Calculated properties

formula, space group, method, result
Th2RuIr3Si4, P-4m2, r²SCAN, zz component of the Th electric-field-gradient tensor in its principal axis system 11.3 ×10²¹ V/m²; Th-site field-gradient asymmetry parameter 0.16; magnitude of C_Q(Th) 851 MHz; highest nuclear quadrupole resonance frequency of thorium 254 MHz; Ru-site field-gradient asymmetry parameter 0.00
Ir(111) on Si3N4(0001) (α-silicon nitride structure), -, r2SCAN+rVV10 with HSE06 band edges, Schottky barrier to the conduction band 4.22 eV